{"compound": "PdBa2H4", "space_group": "Pnma", "method": "r2SCAN meta-GGA", "largest ωLO among the polar modes [cm⁻¹]": 1333}